crystal	symmetry	functional	result
AlGa2Ta	I-4m2	DFT (PBEsol)	volume of the unit cell 123.2 Å³; number of formula units Z 2; volume per atom 15.40 Å³
AgCdCuGeSe2Te2	P1	DFT (r2SCAN)	unit cell volume (8 atoms) 219.2 Å³
BaBiCaO6Y	F-43m	DFT (PBE)	conventional cell volume 635.7 Å³; number of formula units Z 4
wurtzite-derived zinc silicon nitride	-	hybrid DFT (HSE06)	volume of the conventional unit cell 164.6 Å³; number of formula units Z 4
La2NaO3S3Ta	Pc	DFT (PBEsol)	conventional cell volume 381.0 Å³; number of formula units Z 2
Heusler HfRu2Sn	Fm-3m	r2SCAN+rVV10	unit-cell volume (Z = 4) 260.0 Å³
ordered Ga0.25Al0.75Sb0.75As0.25	Pmm2	SevenNet-l3i5 (machine-learned potential)	unit-cell volume (8 atoms) 229.1 Å³
Cs2TiBr5I	I4mm	DFT (r2SCAN)	cell volume (18 atoms) 664.4 Å³; volume per atom 36.91 Å³
CrGeO3	P-31m	DFT (r2SCAN)	unit cell volume 124.3 Å³; number of atoms in the cell 10; volume per atom 12.43 Å³
Al2GaN3	Immm	DFT (PBEsol)	cell volume V 104.0 Å³; number of formula units Z 2
BiDyS4Tl2	P2/m	r2SCAN+rVV10	unit cell volume 209.8 Å³; number of formula units Z 1
Ag7Ir	Fm-3m	HISS	volume of the unit cell (Z = 4) 543.2 Å³
InGaPSb	Pm	hybrid DFT (HSE06)	unit cell volume 217.1 Å³; number of formula units Z 2
AlBi3In2	Cm	DFT (PBEsol)	cell volume V (12 atoms) 334.4 Å³
D019 GaTi3	-	DFT (r2SCAN)	unit cell volume (Z = 2) 129.2 Å³
SmNiB4	Cmmm	DFT (r2SCAN)	unit-cell volume 499.7 Å³; number of formula units Z 8